First-principles data

According to r²SCAN + spin-orbit coupling, n-type carriers in NaAlSi₂O₆ jadeite has a Seebeck coefficient at 300 K and a carrier concentration of 1e+18 cm⁻³ of -388 μV K⁻¹, a Seebeck coefficient at 300 K and a carrier concentration of 1e+19 cm⁻³ of -199 μV K⁻¹ and a Seebeck coefficient at 300 K and a carrier concentration of 1e+20 cm⁻³ of -61 μV K⁻¹.
At the HSE06 + spin-orbit coupling level, valence-band holes in Sr₂ZnN₂ in I4/mmm shows a Seebeck coefficient at 300 K and a carrier concentration of 1e+18 cm⁻³ of 600 μV K⁻¹, a Seebeck coefficient at 300 K and a carrier concentration of 1e+19 cm⁻³ of 403 μV K⁻¹, a Seebeck coefficient at 300 K and a carrier concentration of 1e+20 cm⁻³ of 218 μV K⁻¹ and a Seebeck coefficient at 300 K and a carrier concentration of 1e+21 cm⁻³ of 70 μV K⁻¹.
At the HSE06 + spin-orbit coupling level, n-type carriers in CaMgGe in Pnma shows a Seebeck coefficient at 300 K and a carrier concentration of 1e+18 cm⁻³ of -496 μV K⁻¹, a Seebeck coefficient at 300 K and a carrier concentration of 1e+19 cm⁻³ of -311 μV K⁻¹, a Seebeck coefficient at 300 K and a carrier concentration of 1e+20 cm⁻³ of -138 μV K⁻¹ and a Seebeck coefficient at 300 K and a carrier concentration of 1e+21 cm⁻³ of -50 μV K⁻¹.
According to r²SCAN + spin-orbit coupling, n-type carriers in Cs₂TeO₃ in P321 has a Seebeck coefficient at 300 K and a carrier concentration of 1e+18 cm⁻³ of -614 μV K⁻¹, a Seebeck coefficient at 300 K and a carrier concentration of 1e+19 cm⁻³ of -417 μV K⁻¹, a Seebeck coefficient at 300 K and a carrier concentration of 1e+20 cm⁻³ of -229 μV K⁻¹ and a Seebeck coefficient at 300 K and a carrier concentration of 1e+21 cm⁻³ of -89 μV K⁻¹.
According to HSE06 + spin-orbit coupling, n-type carriers in ZnIn₂SnP₄ in I4̄2m has a Seebeck coefficient at 300 K and a carrier concentration of 1e+18 cm⁻³ of -206 μV K⁻¹, a Seebeck coefficient at 300 K and a carrier concentration of 1e+19 cm⁻³ of -69 μV K⁻¹ and a Seebeck coefficient at 300 K and a carrier concentration of 1e+20 cm⁻³ of -49 μV K⁻¹.
At the HSE06 + spin-orbit coupling level, valence-band holes in Th₂AlH₄ in I4/mcm shows a Seebeck coefficient at 300 K and a carrier concentration of 1e+18 cm⁻³ of 4 μV K⁻¹, a Seebeck coefficient at 300 K and a carrier concentration of 1e+19 cm⁻³ of 4 μV K⁻¹, a Seebeck coefficient at 300 K and a carrier concentration of 1e+20 cm⁻³ of 4 μV K⁻¹ and a Seebeck coefficient at 300 K and a carrier concentration of 1e+21 cm⁻³ of 4 μV K⁻¹.
According to HSE06 + spin-orbit coupling, valence-band holes in In₄Te₃ in Pnnm has a Seebeck coefficient at 300 K and a carrier concentration of 1e+18 cm⁻³ of 332 μV K⁻¹, a Seebeck coefficient at 300 K and a carrier concentration of 1e+19 cm⁻³ of 144 μV K⁻¹ and a Seebeck coefficient at 300 K and a carrier concentration of 1e+20 cm⁻³ of 55 μV K⁻¹.
At the r²SCAN + spin-orbit coupling level, n-type carriers in RbCd(CO₃)F in P6̄m2 shows a Seebeck coefficient at 300 K and a carrier concentration of 1e+18 cm⁻³ of -386 μV K⁻¹, a Seebeck coefficient at 300 K and a carrier concentration of 1e+19 cm⁻³ of -197 μV K⁻¹ and a Seebeck coefficient at 300 K and a carrier concentration of 1e+20 cm⁻³ of -60 μV K⁻¹.
At the r²SCAN + spin-orbit coupling level, valence-band holes in fergusonite PrNbO₄ shows a Seebeck coefficient at 300 K and a carrier concentration of 1e+18 cm⁻³ of 674 μV K⁻¹, a Seebeck coefficient at 300 K and a carrier concentration of 1e+19 cm⁻³ of 476 μV K⁻¹, a Seebeck coefficient at 300 K and a carrier concentration of 1e+20 cm⁻³ of 283 μV K⁻¹ and a Seebeck coefficient at 300 K and a carrier concentration of 1e+21 cm⁻³ of 113 μV K⁻¹.
At the HSE06 + spin-orbit coupling level, n-type carriers in BaPd(PO₄)₂ in C2/m shows a Seebeck coefficient at 300 K and a carrier concentration of 1e+18 cm⁻³ of -681 μV K⁻¹, a Seebeck coefficient at 300 K and a carrier concentration of 1e+19 cm⁻³ of -483 μV K⁻¹, a Seebeck coefficient at 300 K and a carrier concentration of 1e+20 cm⁻³ of -288 μV K⁻¹ and a Seebeck coefficient at 300 K and a carrier concentration of 1e+21 cm⁻³ of -114 μV K⁻¹.
At the HSE06 + spin-orbit coupling level, n-type carriers in La₃TaO₇ in P1̄ shows a Seebeck coefficient at 300 K and a carrier concentration of 1e+18 cm⁻³ of -635 μV K⁻¹, a Seebeck coefficient at 300 K and a carrier concentration of 1e+19 cm⁻³ of -436 μV K⁻¹, a Seebeck coefficient at 300 K and a carrier concentration of 1e+20 cm⁻³ of -240 μV K⁻¹ and a Seebeck coefficient at 300 K and a carrier concentration of 1e+21 cm⁻³ of -66 μV K⁻¹.
At the r²SCAN + spin-orbit coupling level, electrons in In2TeSe4 in I4/m shows a Seebeck coefficient at 300 K and a carrier concentration of 1e+18 cm⁻³ of -429 μV K⁻¹, a Seebeck coefficient at 300 K and a carrier concentration of 1e+19 cm⁻³ of -237 μV K⁻¹, a Seebeck coefficient at 300 K and a carrier concentration of 1e+20 cm⁻³ of -85 μV K⁻¹ and a Seebeck coefficient at 300 K and a carrier concentration of 1e+21 cm⁻³ of -45 μV K⁻¹.
At the HSE06 + spin-orbit coupling level, n-type carriers in Cu₂CdSiS₄ in Pmn2₁ shows a Seebeck coefficient at 300 K and a carrier concentration of 1e+18 cm⁻³ of -311 μV K⁻¹, a Seebeck coefficient at 300 K and a carrier concentration of 1e+19 cm⁻³ of -135 μV K⁻¹ and a Seebeck coefficient at 300 K and a carrier concentration of 1e+20 cm⁻³ of -37 μV K⁻¹.
At the r²SCAN + spin-orbit coupling level, n-type carriers in Y₂GeO₅ in P2₁/c shows a Seebeck coefficient at 300 K and a carrier concentration of 1e+18 cm⁻³ of -404 μV K⁻¹, a Seebeck coefficient at 300 K and a carrier concentration of 1e+19 cm⁻³ of -213 μV K⁻¹ and a Seebeck coefficient at 300 K and a carrier concentration of 1e+20 cm⁻³ of -69 μV K⁻¹.
According to r²SCAN + spin-orbit coupling, electrons in Ag2SnSiS4 in Pmn21 has a Seebeck coefficient at 300 K and a carrier concentration of 1e+18 cm⁻³ of -543 μV K⁻¹, a Seebeck coefficient at 300 K and a carrier concentration of 1e+19 cm⁻³ of -347 μV K⁻¹, a Seebeck coefficient at 300 K and a carrier concentration of 1e+20 cm⁻³ of -165 μV K⁻¹ and a Seebeck coefficient at 300 K and a carrier concentration of 1e+21 cm⁻³ of -46 μV K⁻¹.
According to r²SCAN + spin-orbit coupling, valence-band holes in CdSnSbP in I2₁2₁2₁ (remark: The undoped crystal's own electrons and holes change the coefficient by 10 μV/K or more up to 10¹⁸ per cm³ at 300 K, up to 10¹⁹ at 600 K and up to 10²⁰ at 900 K, and the second set's often at heavier doping and lower temperature too. Those values, of which some even have their sign reversed, hang on the gap, and on giving electrons and holes the same relaxation time. r2SCAN usually makes a gap too narrow. HSE06 gives these bands a gap of 0.28 eV) has a Seebeck coefficient at 300 K and a carrier concentration of 1e+18 cm⁻³ of 67 μV K⁻¹, a Seebeck coefficient at 300 K and a carrier concentration of 1e+19 cm⁻³ of 185 μV K⁻¹, a Seebeck coefficient at 300 K and a carrier concentration of 1e+20 cm⁻³ of 90 μV K⁻¹ and a Seebeck coefficient at 300 K and a carrier concentration of 1e+21 cm⁻³ of 34 μV K⁻¹.
At the HSE06 + spin-orbit coupling level, n-type carriers in Cs₂RbBiF₆ in Fm3̄m (remark: The electrons are so heavy that they may hop rather than move in bands, which the calculation assumes) shows a Seebeck coefficient at 300 K and a carrier concentration of 1e+18 cm⁻³ of -782 μV K⁻¹, a Seebeck coefficient at 300 K and a carrier concentration of 1e+19 cm⁻³ of -584 μV K⁻¹, a Seebeck coefficient at 300 K and a carrier concentration of 1e+20 cm⁻³ of -384 μV K⁻¹ and a Seebeck coefficient at 300 K and a carrier concentration of 1e+21 cm⁻³ of -176 μV K⁻¹.
According to r²SCAN + spin-orbit coupling, electrons in CsSbS2 in P21/c has a Seebeck coefficient at 300 K and a carrier concentration of 1e+18 cm⁻³ of -551 μV K⁻¹, a Seebeck coefficient at 300 K and a carrier concentration of 1e+19 cm⁻³ of -353 μV K⁻¹, a Seebeck coefficient at 300 K and a carrier concentration of 1e+20 cm⁻³ of -161 μV K⁻¹ and a Seebeck coefficient at 300 K and a carrier concentration of 1e+21 cm⁻³ of -13 μV K⁻¹.
According to r²SCAN + spin-orbit coupling, n-type carriers in CuAlSiSe₄ in I4̄ has a Seebeck coefficient at 300 K and a carrier concentration of 1e+18 cm⁻³ of -563 μV K⁻¹, a Seebeck coefficient at 300 K and a carrier concentration of 1e+19 cm⁻³ of -365 μV K⁻¹, a Seebeck coefficient at 300 K and a carrier concentration of 1e+20 cm⁻³ of -172 μV K⁻¹ and a Seebeck coefficient at 300 K and a carrier concentration of 1e+21 cm⁻³ of -55 μV K⁻¹.